Computed values

Li2Mn3O7 (P-1); Boltzmann equation in r2SCAN (remark: without scattering by spins); κL,max/κL,min at 300 K (r2SCAN, BTE) 5.53; worst-direction phonon thermal conductivity kph at 300 K (Boltzmann transport, r2SCAN) 3.90 W/mK; r²SCAN-calculated mean κph at 300 K 15.09 W/mK
cubic ordered InSb0.125As0.875 (F-43m, no. 216); Boltzmann equation in r2SCAN (remark: without scattering by electrons); κL,max/κL,min at 300 K (r2SCAN, BTE) 1.00; worst-direction phonon thermal conductivity kph at 300 K (Boltzmann transport, r2SCAN) 16.43 W/mK; r²SCAN-calculated mean κph at 300 K 16.4 W/mK
tetragonal GeS2 (I-42d, no. 122); Boltzmann equation in r2SCAN; κL,max/κL,min at 300 K (r2SCAN, BTE) 1.37; worst-direction phonon thermal conductivity kph at 300 K (Boltzmann transport, r2SCAN) 6.55 W/mK; mean phonon Γ/ω (r2SCAN, 300 K) 0.6 %; directionally averaged lattice thermal conductivity κL at 300 K from the r2SCAN phonon BTE 7.36 W/mK